First-principles data

* K4CdAs2 (R-3m): r2SCAN+rVV10 per-axis rms displacement of K atoms from equilibrium at 298 K 0.181 Å, per-axis rms displacement of Cd atoms from equilibrium at 298 K 0.152 Å, per-axis rms displacement of As atoms from equilibrium at 298 K 0.150 Å
* tetragonal magnesium arsenide (MgAs2) (No. 98): DFT (r2SCAN) per-axis rms displacement of Mg atoms from equilibrium at 298 K 0.122 Å, per-axis rms displacement of As atoms from equilibrium at 298 K 0.105 Å
* tetragonal C12H12Ag2N8Zn (No. 114): r2SCAN+rVV10 per-axis rms displacement of Ag atoms from equilibrium at 298 K 0.143 Å, per-axis rms displacement of Zn atoms from equilibrium at 298 K 0.121 Å, per-axis rms displacement of C atoms from equilibrium at 298 K 0.146 Å, per-axis rms displacement of N atoms from equilibrium at 298 K 0.141 Å, per-axis rms displacement of H atoms from equilibrium at 298 K 0.215 Å
* hexagonal HSeY (No. 187): DFT (r2SCAN) per-axis rms displacement of Y atoms from equilibrium at 298 K 0.067 Å, per-axis rms displacement of H atoms from equilibrium at 298 K 0.140 Å, per-axis rms displacement of Se atoms from equilibrium at 298 K 0.072 Å
* hexagonal hafnium zinc antimonide (Hf5ZnSb3) (No. 193): DFT (r2SCAN) per-axis rms displacement of Hf atoms from equilibrium at 298 K 0.070 Å, per-axis rms displacement of Zn atoms from equilibrium at 298 K 0.076 Å, per-axis rms displacement of Sb atoms from equilibrium at 298 K 0.070 Å
* wadeite-type O9Rb2Si3Ti: DFT (r2SCAN) per-axis rms displacement of Rb atoms from equilibrium at 298 K 0.119 Å, per-axis rms displacement of Ti atoms from equilibrium at 298 K 0.067 Å, per-axis rms displacement of Si atoms from equilibrium at 298 K 0.066 Å, per-axis rms displacement of O atoms from equilibrium at 298 K 0.098 Å
* TmVO3 (Pnma): r2SCAN+U per-axis rms displacement of Tm atoms from equilibrium at 298 K 0.066 Å, per-axis rms displacement of V atoms from equilibrium at 298 K 0.056 Å, per-axis rms displacement of O atoms from equilibrium at 298 K 0.074 Å
* monoclinic B2CdO5Sr (No. 15): DFT (r2SCAN) per-axis rms displacement of Sr atoms from equilibrium at 298 K 0.089 Å, per-axis rms displacement of Cd atoms from equilibrium at 298 K 0.085 Å, per-axis rms displacement of B atoms from equilibrium at 298 K 0.082 Å, per-axis rms displacement of O atoms from equilibrium at 298 K 0.098 Å
* CsFeS2 (Immm): r2SCAN+rVV10 per-axis rms displacement of Cs atoms from equilibrium at 298 K 0.166 Å, per-axis rms displacement of Fe atoms from equilibrium at 298 K 0.133 Å, per-axis rms displacement of S atoms from equilibrium at 298 K 0.158 Å
* trigonal CNb10Si6 (No. 162): DFT (r2SCAN) per-axis rms displacement of Nb atoms from equilibrium at 298 K 0.056 Å, per-axis rms displacement of Si atoms from equilibrium at 298 K 0.066 Å, per-axis rms displacement of C atoms from equilibrium at 298 K 0.065 Å
* rhombohedral sodium erbium sulfide (NaErS2) (No. 166): DFT (r2SCAN) per-axis rms displacement of Na atoms from equilibrium at 298 K 0.128 Å, per-axis rms displacement of Er atoms from equilibrium at 298 K 0.083 Å, per-axis rms displacement of S atoms from equilibrium at 298 K 0.087 Å
* orthorhombic Ba3BiCl3O3 (No. 62): r2SCAN+rVV10 per-axis rms displacement of Ba atoms from equilibrium at 298 K 0.117 Å, per-axis rms displacement of Bi atoms from equilibrium at 298 K 0.109 Å, per-axis rms displacement of O atoms from equilibrium at 298 K 0.122 Å, per-axis rms displacement of Cl atoms from equilibrium at 298 K 0.150 Å
* monoclinic zinc nickel aluminum oxide (ZnNiAlO4) (No. 15): r2SCAN+U per-axis rms displacement of Zn atoms from equilibrium at 298 K 0.067 Å, per-axis rms displacement of Ni atoms from equilibrium at 298 K 0.054 Å, per-axis rms displacement of Al atoms from equilibrium at 298 K 0.061 Å, per-axis rms displacement of O atoms from equilibrium at 298 K 0.066 Å
* rhombohedral CdInPS (No. 160): r2SCAN+rVV10 per-axis rms displacement of Cd atoms from equilibrium at 298 K 0.128 Å, per-axis rms displacement of In atoms from equilibrium at 298 K 0.109 Å, per-axis rms displacement of P atoms from equilibrium at 298 K 0.104 Å, per-axis rms displacement of S atoms from equilibrium at 298 K 0.112 Å
* monoclinic rubidium potassium thallium chloride (Rb3KTl2Cl6) (No. 12): r2SCAN+rVV10 per-axis rms displacement of Rb atoms from equilibrium at 298 K 0.181 Å, per-axis rms displacement of K atoms from equilibrium at 298 K 0.177 Å, per-axis rms displacement of Tl atoms from equilibrium at 298 K 0.186 Å, per-axis rms displacement of Cl atoms from equilibrium at 298 K 0.188 Å
* orthorhombic platinum nickel germanide (Pt2NiGe) (No. 69): DFT (r2SCAN) per-axis rms displacement of Pt atoms from equilibrium at 298 K 0.077 Å, per-axis rms displacement of Ni atoms from equilibrium at 298 K 0.085 Å, per-axis rms displacement of Ge atoms from equilibrium at 298 K 0.082 Å
* triclinic Fe2(C2O4)(HPO4)2·2H2O (No. 2): r2SCAN+U+rVV10 per-axis rms displacement of Fe atoms from equilibrium at 298 K 0.089 Å, per-axis rms displacement of H atoms from equilibrium at 298 K 0.167 Å, per-axis rms displacement of C atoms from equilibrium at 298 K 0.095 Å, per-axis rms displacement of P atoms from equilibrium at 298 K 0.089 Å, per-axis rms displacement of O atoms from equilibrium at 298 K 0.115 Å
* orthorhombic yttrium indium sulfide (Y3InS6) (No. 58): DFT (r2SCAN) per-axis rms displacement of Y atoms from equilibrium at 298 K 0.083 Å, per-axis rms displacement of In atoms from equilibrium at 298 K 0.095 Å, per-axis rms displacement of S atoms from equilibrium at 298 K 0.085 Å
* trigonal bismuth tin telluride (Bi2Sn2Te5) (No. 164): r2SCAN+rVV10 per-axis rms displacement of Bi atoms from equilibrium at 298 K 0.121 Å, per-axis rms displacement of Sn atoms from equilibrium at 298 K 0.122 Å, per-axis rms displacement of Te atoms from equilibrium at 298 K 0.104 Å
* trigonal mercury tin selenide (HgSnSe) (No. 156): r2SCAN+rVV10 per-axis rms displacement of Hg atoms from equilibrium at 298 K 0.152 Å, per-axis rms displacement of Sn atoms from equilibrium at 298 K 0.140 Å, per-axis rms displacement of Se atoms from equilibrium at 298 K 0.138 Å
* CsCl-type BrCs: r2SCAN+rVV10 per-axis rms displacement of Cs atoms from equilibrium at 298 K 0.156 Å, per-axis rms displacement of Br atoms from equilibrium at 298 K 0.150 Å
* EuCuSb (P63/mmc): DFT (r2SCAN) per-axis rms displacement of Eu atoms from equilibrium at 298 K 0.098 Å, per-axis rms displacement of Cu atoms from equilibrium at 298 K 0.114 Å, per-axis rms displacement of Sb atoms from equilibrium at 298 K 0.090 Å
* orthorhombic MgP2Si (No. 33): DFT (r2SCAN) per-axis rms displacement of Mg atoms from equilibrium at 298 K 0.107 Å, per-axis rms displacement of Si atoms from equilibrium at 298 K 0.082 Å, per-axis rms displacement of P atoms from equilibrium at 298 K 0.089 Å